According to r²SCAN+rVV10, Nd4N3S (Pm-3m) (remark: 4f moments left out) has a net magnetic moment of 0.00 μB/atom.